Computed values

monoclinic zirconium selenide (ZrSe4) in #4 was studied in r²SCAN+rVV10, where its unit cell volume (30 atoms) equals 735.0 Å³ and its volume per atom equals 24.50 Å³. orthorhombic CaVO3 in Pnma was studied in PBEsol, where its unit cell volume (20 atoms) equals 208.9 Å³. monoclinic tantalum oxide (Ta2O5) in #5 was studied in r²SCAN+rVV10, where its unit cell volume equals 152.6 Å³ and its number of atoms in the cell equals 14. orthorhombic sodium cadmium chloride (Na2CdCl4) in #65 was studied in WC, where its unit cell volume equals 352.9 Å³ and its number of formula units Z equals 2.